Calculations on monoclinic Th(CO$_{3}$)$_{2}$ (C2/c) with DFT (r2SCAN) yield an electric field gradient V$_{zz}$ at Th of -22.4 ×10²¹ V/m², a quadrupole asymmetry parameter for thorium of 0.18, a modulus of the thorium nuclear quadrupole coupling e²Qq/h of 1683 MHz, a highest NQR transition frequency for Th of 502 MHz, an electric field gradient V$_{zz}$ at C of 2.82 ×10²¹ V/m² and a quadrupole asymmetry parameter for carbon of 0.25.
Calculations on cubic Be$_{4}$B$_{6}$O$_{12}$Se (I$\bar{4}$3m) with DFT (r2SCAN) yield an electric field gradient V$_{zz}$ at Se of 0.00 ×10²¹ V/m².
With r2SCAN+rVV10, we obtain for rhombohedral Fr$_{4}$BeBi$_{2}$ (R$\bar{3}$m) an electric field gradient V$_{zz}$ at Be of -1.05 ×10²¹ V/m², a quadrupole asymmetry parameter for beryllium of 0.00, a modulus of the beryllium nuclear quadrupole coupling e²Qq/h of 1.34 MHz, a highest NQR transition frequency for Be of 0.671 MHz, an electric field gradient V$_{zz}$ at Bi of -6.83 ×10²¹ V/m² and a quadrupole asymmetry parameter for bismuth of 0.00.
With DFT (r2SCAN), we obtain for rhombohedral Y$_{3}$MgFe$_{8}$ (R3m) an electric field gradient V$_{zz}$ at Mg of -0.01 ×10²¹ V/m².
Calculations on triclinic Mg$_{4}$In$_{7}$Sn (P$\bar{1}$) with DFT (r2SCAN) yield an electric field gradient V$_{zz}$ at Sn of 9.53 ×10²¹ V/m² and a quadrupole asymmetry parameter for tin of 0.03.
Calculations on tetragonal Pd$_{4}$Ag$_{4}$Au (I4/mmm) with DFT (r2SCAN) yield an electric field gradient V$_{zz}$ at Pd of 0.85 ×10²¹ V/m², a modulus of the palladium nuclear quadrupole coupling e²Qq/h of 13.5 MHz, a highest NQR transition frequency for Pd of 4.04 MHz, an electric field gradient V$_{zz}$ at Ag of 1.62 ×10²¹ V/m² and a quadrupole asymmetry parameter for silver of 0.20.
With r2SCAN+U, we obtain for Ruddlesden–Popper Ca$_{3}$Mn$_{2}$O$_{7}$ (Cmc2$_{1}$) an electric field gradient V$_{zz}$ at Mn of -1.43 ×10²¹ V/m², a quadrupole asymmetry parameter for manganese of 0.10, a modulus of the manganese nuclear quadrupole coupling e²Qq/h of 11.4 MHz and a highest NQR transition frequency for Mn of 3.43 MHz.
With DFT (r2SCAN), we obtain for YPt3Al9 (R32) an electric field gradient V$_{zz}$ at Y of 0.67 ×10²¹ V/m² and a quadrupole asymmetry parameter for yttrium of 0.00.
With DFT (r2SCAN), we obtain for orthorhombic YPd$_{4}$Au$_{3}$ (Pmma) an electric field gradient V$_{zz}$ at Y of -1.21 ×10²¹ V/m² and a quadrupole asymmetry parameter for yttrium of 0.01.
Calculations on tetragonal HfTaSi$_{2}$As$_{2}$ (P4mm) with DFT (r2SCAN) yield an electric field gradient V$_{zz}$ at Hf of -1.16 ×10²¹ V/m², a quadrupole asymmetry parameter for hafnium of 0.00, a modulus of the hafnium nuclear quadrupole coupling e²Qq/h of 94.4 MHz, a highest NQR transition frequency for Hf of 20.2 MHz, an electric field gradient V$_{zz}$ at Ta of -12.6 ×10²¹ V/m² and a quadrupole asymmetry parameter for tantalum of 0.00.
Calculations on tetragonal SrCu$_{4}$Zn$_{8}$ (I4/mmm) with DFT (r2SCAN) yield an electric field gradient V$_{zz}$ at Sr of 4.55 ×10²¹ V/m², a quadrupole asymmetry parameter for strontium of 0.00, a modulus of the strontium nuclear quadrupole coupling e²Qq/h of 33.6 MHz, a highest NQR transition frequency for Sr of 5.60 MHz, an electric field gradient V$_{zz}$ at Cu of -2.03 ×10²¹ V/m² and a quadrupole asymmetry parameter for copper of 0.10.
Calculations on rhombohedral SrNi$_{2}$Rh (R3m) with DFT (r2SCAN) yield an electric field gradient V$_{zz}$ at Sr of -9.85 ×10²¹ V/m², a quadrupole asymmetry parameter for strontium of 0.00, a modulus of the strontium nuclear quadrupole coupling e²Qq/h of 72.7 MHz, a highest NQR transition frequency for Sr of 12.1 MHz, an electric field gradient V$_{zz}$ at Rh of 4.71 ×10²¹ V/m² and a quadrupole asymmetry parameter for rhodium of 0.00.